Na2PuBr6 (space group Pnnm) was studied in r²SCAN+rVV10, where its unit cell volume (18 atoms) equals 575.1 Å³. HfNiGe₂Si₂ (space group F222) was studied in PBE, where its unit cell volume equals 377.1 Å³, its number of formula units Z equals 4 and its volume per atom equals 15.71 Å³. TiIrAl₅ (space group P4/mmm) was studied in OFR2, where its unit cell volume equals 112.0 Å³, its number of formula units Z equals 1 and its volume per atom equals 16.01 Å³. tetragonal thallium indium telluride was studied in optB86b-vdW, where its unit cell volume (16 atoms) equals 523.0 Å³.